HSE06 run on lithium neptunium bromide LiNpBr₄ in No. 74 finished: calculated E_g^dir = 3.51 eV
HSE06 run on ZnFeGe₂O₆ in No. 15 finished: calculated E_g^dir = 1.56 eV, D_calc = 5.21 g cm⁻³, formation energy ΔE_cp relative to the most competing phases = 27 meV atom⁻¹
HSE06 run on Mn₇Sb₁₀O₁₈Br₈ in No. 2 finished: calculated E_g^dir = 3.07 eV, calculated band gap with SOC = 3.04 eV
HSE06 run on copper mercury aluminum sulfide CuHg₂AlS₄ in No. 82 finished: calculated E_g^dir = 1.34 eV
HSE06 run on barium lead vanadium oxide Ba₃PbV₄O₁₄ in No. 2 finished: calculated E_g^dir = 4.40 eV, calculated band gap with SOC = 4.29 eV, calculated minimum direct band gap with spin-orbit coupling = 4.29 eV
HSE06 run on thallium neptunium oxide Tl₅NpO₆ in No. 12 finished: calculated E_g^dir = 2.10 eV, calculated band gap with SOC = 1.92 eV, calculated minimum direct band gap with spin-orbit coupling = 1.92 eV
HSE06 run on Na2PHS4 in Pmn21 finished: calculated E_g^dir = 3.74 eV, calculated band gap with SOC = 3.30 eV
HSE06 run on cesium molybdenum fluoride Cs₄MoF₇ in No. 12 finished: calculated E_g^dir = 3.92 eV
HSE06 run on potassium silver fluoride KAgF₄ in No. 140 finished: calculated E_g^dir = 3.97 eV, calculated band gap with SOC = 3.85 eV
HSE06 run on Ba₂AlSbSe₅ in No. 36 finished: calculated E_g^dir = 2.23 eV, calculated band gap with SOC = 1.83 eV, calculated minimum direct band gap with spin-orbit coupling = 2.12 eV
r2SCAN+U run on sodium neptunium oxide Na₂Np₂O₇ in No. 12 finished: calculated E_g^dir = 1.68 eV, calculated band gap with SOC = 1.20 eV
r2SCAN0 run on RbBiGeS4 in P21/c, on the r2SCAN+rVV10 structure finished: calculated E_g^dir = 3.58 eV
HSE06 run on C₃H₉NO₃S in No. 19 finished: calculated E_g^dir = 7.63 eV, calculated band gap with SOC = 7.63 eV
HSE06 run on Cs₂MgSiS₄ in No. 70 finished: calculated E_g^dir = 4.32 eV, calculated band gap with SOC = 4.33 eV
HSE06 run on iron palladium bromide FePdBr₅ in No. 15 finished: calculated E_g^dir = 1.52 eV
HSE06 run on K₂C₂O₄·H₂O in No. 15 finished: calculated E_g^dir = 5.37 eV, calculated band gap with SOC = 5.33 eV